| Crystal | Space group | Theory | Remark | Result | experiment |
|---|---|---|---|---|---|
| tetragonal ZnAu6Mg | P4/mmm, tetragonal | DFT (r2SCAN) | - | stiffness matrix element C11 153 GPa; stiffness matrix element C12 124 GPa; stiffness matrix element C13 127 GPa; stiffness matrix element C33 157 GPa; stiffness matrix element C44 31.1 GPa; stiffness matrix element C66 25.8 GPa | - |
| monoclinic Pd3BaSi2 | C2/m, monoclinic | DFT (r2SCAN) | - | stiffness matrix element C11 120 GPa; stiffness matrix element C12 92.7 GPa; stiffness matrix element C13 85.4 GPa; stiffness matrix element C22 135 GPa; stiffness matrix element C23 63.4 GPa; stiffness matrix element C33 138 GPa | - |
| tetragonal AlGa5V4 | P4/m, tetragonal | DFT (r2SCAN) | - | stiffness matrix element C11 219 GPa; stiffness matrix element C12 76.4 GPa; stiffness matrix element C13 71.6 GPa; stiffness matrix element C33 225 GPa; stiffness matrix element C44 97.1 GPa; stiffness matrix element C66 66.9 GPa | - |
| monoclinic EuCrO5H | P21/c, monoclinic | DFT (r2SCAN) | - | stiffness matrix element C46 -3.4 GPa | - |
| IrPdSi2 | Pmc21 | DFT (r2SCAN) | - | stiffness matrix element C44 112 GPa; stiffness matrix element C55 94.4 GPa; stiffness matrix element C66 111 GPa | - |
| monoclinic Al12AgMg16 | Cm, monoclinic | DFT (r2SCAN) | - | stiffness matrix element C44 37.8 GPa; stiffness matrix element C55 23.0 GPa; stiffness matrix element C66 21.7 GPa; stiffness matrix element C15 -1.4 GPa; stiffness matrix element C25 0.2 GPa; stiffness matrix element C35 -2.5 GPa | - |
| monoclinic ZnAgPd6 | C2/m, monoclinic | DFT (r2SCAN) | - | stiffness matrix element C11 228 GPa; stiffness matrix element C12 146 GPa; stiffness matrix element C13 118 GPa; stiffness matrix element C22 200 GPa; stiffness matrix element C23 152 GPa; stiffness matrix element C33 227 GPa | - |
| monoclinic Mo2AlAgO8 | C2/c, monoclinic | DFT (r2SCAN) | - | stiffness matrix element C11 141 GPa; stiffness matrix element C12 46.9 GPa; stiffness matrix element C13 31.4 GPa; stiffness matrix element C22 78.9 GPa; stiffness matrix element C23 31.8 GPa; stiffness matrix element C33 60.5 GPa | - |
| D022 titanium trialuminide | - | DFT (r2SCAN) | - | stiffness matrix element C11 210 GPa; stiffness matrix element C12 93.7 GPa; stiffness matrix element C13 48.8 GPa; stiffness matrix element C33 239 GPa; stiffness matrix element C44 106 GPa; stiffness matrix element C66 141 GPa | C11 217.7 GPa (tetragonal, single crystal), C12 57.7 GPa (tetragonal, single crystal), C13 45.5 GPa (tetragonal, single crystal), C33 217.5 GPa (tetragonal, single crystal), C44 92 GPa (tetragonal, single crystal), C66 116.5 GPa (tetragonal, single crystal) |
| tetragonal PtSrBaO4 | I4mm, tetragonal | DFT (r2SCAN) | - | stiffness matrix element C11 282 GPa; stiffness matrix element C12 56.6 GPa; stiffness matrix element C13 61.6 GPa; stiffness matrix element C33 237 GPa; stiffness matrix element C44 45.1 GPa; stiffness matrix element C66 52.3 GPa | - |
| hexagonal Ta4SrO11 | P6322, hexagonal | DFT (r2SCAN) | - | stiffness matrix element C11 213 GPa; stiffness matrix element C12 206 GPa; stiffness matrix element C13 117 GPa; stiffness matrix element C33 400 GPa; stiffness matrix element C44 96.5 GPa | - |
| orthorhombic MoTiB4 | Immm, orthorhombic | DFT (r2SCAN) | - | stiffness matrix element C11 663 GPa; stiffness matrix element C12 103 GPa; stiffness matrix element C13 161 GPa; stiffness matrix element C22 662 GPa; stiffness matrix element C23 171 GPa; stiffness matrix element C33 453 GPa | - |
| monoclinic In2MgBa8 | C2/m, monoclinic | DFT (r2SCAN) | - | stiffness matrix element C44 10.5 GPa; stiffness matrix element C55 4.7 GPa; stiffness matrix element C66 10.7 GPa; stiffness matrix element C15 -1.6 GPa; stiffness matrix element C25 -0.2 GPa; stiffness matrix element C35 -0.5 GPa | - |
| C10H8B2N4F4 | C2/m | r²SCAN+rVV10 | - | stiffness matrix element C46 1.0 GPa | - |
| triclinic SnAgF6 | P-1, triclinic | DFT (r2SCAN) | - | stiffness matrix element C45 -0.8 GPa; stiffness matrix element C46 7.1 GPa; stiffness matrix element C56 12.8 GPa | - |
| monoclinic Ni2Se2O7 | Cm, monoclinic | r²SCAN+U+rVV10 | elastically unstable | stiffness matrix element C46 2.3 GPa | - |
| Ho7Au2Te2 | C2/m | DFT (r2SCAN) | - | stiffness matrix element C11 122 GPa; stiffness matrix element C12 43.9 GPa; stiffness matrix element C13 40.7 GPa; stiffness matrix element C22 99.4 GPa; stiffness matrix element C23 45.0 GPa; stiffness matrix element C33 111 GPa | - |
| Cu2GaSe2S | Cc | DFT (r2SCAN) | - | stiffness matrix element C11 119 GPa; stiffness matrix element C12 55.3 GPa; stiffness matrix element C13 51.6 GPa; stiffness matrix element C22 122 GPa; stiffness matrix element C23 49.7 GPa; stiffness matrix element C33 127 GPa | - |
| trigonal Pt2LaBaSb2 | P-3m1, trigonal | r²SCAN+rVV10 | - | stiffness matrix element C11 151 GPa; stiffness matrix element C12 102 GPa; stiffness matrix element C13 42.3 GPa; stiffness matrix element C33 94.9 GPa; stiffness matrix element C44 31.8 GPa; stiffness matrix element C14 3.0 GPa | - |
| orthorhombic Mn3C (trimanganese carbide) | Cmcm, orthorhombic | DFT (r2SCAN) | - | stiffness matrix element C44 52.4 GPa; stiffness matrix element C55 129 GPa; stiffness matrix element C66 103 GPa | - |
| monoclinic ErO2H2Cl | P21/m, monoclinic | r²SCAN+rVV10 | - | stiffness matrix element C46 5.6 GPa | - |
| orthorhombic In3Zn8La3 | Immm, orthorhombic | DFT (r2SCAN) | - | stiffness matrix element C44 44.5 GPa; stiffness matrix element C55 37.5 GPa; stiffness matrix element C66 49.1 GPa | - |
| MgTiZn4 | Pmmm | DFT (r2SCAN) | - | stiffness matrix element C44 56.2 GPa; stiffness matrix element C55 46.0 GPa; stiffness matrix element C66 47.5 GPa | - |
| monoclinic Pt2Pd3Fe2 | C2/m, monoclinic | DFT (r2SCAN) | - | stiffness matrix element C46 4.4 GPa | - |